Computed values

Crystal  Space group  Case  Method  Result
SrPa2O6  Immm  -  r2SCAN, harmonic, at constant volume  harmonic vibrational heat capacity at 298 K calculated with r2SCAN 180.9 J/(mol K)
Al2 Ga1 Zr1  I4/mmm  temperature: 300  PET-OMAD, anharmonic (SCPH), at 300 K, on a structure that the potential relaxed and DFT didn't  equilibrium volume at 300 K (SCPH, MLIP) 17.19 Å3/atom; lattice vibrational entropy at T = 300 K (SCPH, ML force field) 113.2 J/(mol K)